We ran DFT-r2SCAN on interstitial O in Sn2GeSi (I-42d) and found that its V(host + one O atom) − V(host) is 15.4 Å³ and its M_tot(host cell + one O atom) − M_tot(host cell) is 0.00 Bohr magnetons.